Simulation summary

With r²SCAN, we obtain for Si2CGe [P3m1] a unit cell volume of 122.1 Å³ and a number of formula units Z of 2.
Calculations on the lanthanum nickel germanide LaNiGe [P4/nmm, no. 129] with r²SCAN yield a unit cell volume of 125.8 Å³ and a number of atoms in the cell of 6.
Calculations on plumbous bromide [P-62m, no. 189] with r²SCAN yield a unit cell volume (9 atoms) of 267.8 Å³.
With PET-OMat-S (machine-learned potential), we obtain for the Zr-Ni-Cu-Al compound ZrNiCuAl [P6_3mc, no. 186] a unit cell volume of 120.6 Å³ and a number of atoms in the cell of 8.
Calculations on the Sc-Pd-Au compound Sc2Pd3Au4 [C2/m, no. 12] with r²SCAN yield a unit cell volume (Z = 2) of 304.9 Å³.
With r²SCAN+SOC, we obtain for CaMgY2 [P4/mmm] a unit cell volume (Z = 1) of 131.1 Å³ and a volume per atom of 32.77 Å³.
Calculations on the strontium gallium germanide SrGa2Ge2 [I4/mmm, no. 139] with r²SCAN+rVV10 yield a unit cell volume of 219.8 Å³ and a number of formula units Z of 2.
With r²SCAN+rVV10, we obtain for the lithium cadmium phosphide Li4CdP2 [Cc, no. 9] a unit cell volume of 434.6 Å³ and a number of atoms in the cell of 28.